ordered Hf$_{0.5}$Zr$_{0.5}$O$_{2}$ (Cmmm); DFT-LDA; cell volume (12 atoms) 147.5 Å³; volume per atom 12.29 Å³
Mg$_{16}$TeSe$_{12}$S$_{3}$ (P6$_{3}$/mmc); r2SCAN meta-GGA; unit cell volume 1304 Å³; number of formula units Z 2; volume per atom 20.37 Å³
Zr$_{2}$NO (R-3m); DFT (PBEsol); unit cell volume (hexagonal axes) 141.8 Å³; number of atoms in the cell 12; volume per atom 11.82 Å³
Zn$_{2}$MgPr (Fm-3m); r2SCAN meta-GGA; cell volume V 339.0 Å³; number of atoms in the cell 16
Zr$_{3}$MgC (Pm-3m); PET-MAD-S 1.6 (machine-learned potential); volume of the unit cell 96.72 Å³; number of atoms in the cell 5
MgCs$_{4}$P$_{2}$ (R-3m); WC; volume of the conventional unit cell (hexagonal axes, 21 atoms) 893.8 Å³
Tm2NiIn8 (P4/mmm); DFT (PBE); unit cell volume (Z = 1) 256.4 Å³
Ga$_{4}$AuAgPt$_{2}$ (Pm); DFT (PBEsol); unit cell volume 131.5 Å³; number of atoms in the cell 8